Computed values

DFT (r2SCAN) predicts that rubidium pentafluoroaluminate (Rb<sub>2</sub>AlF<sub>5</sub>) (space group P4/mmm, no. 123) has an energy separation to the next conduction band at the CBM of 2.65 eV, a minimum energy spacing between the highest and second-highest valence bands near the band edge of 0.21 eV, a minimum eigenvalue of the hole effective-mass tensor of 24.55 mₑ, an effective hole mass m<sub>h</sub>* along the direction of largest mass of 28.71 mₑ, a magnitude of the exchange splitting of the valence band edge of 0.00 eV and an energy separation between the highest and second-highest valence bands at the VBM k-point of 0.25 eV.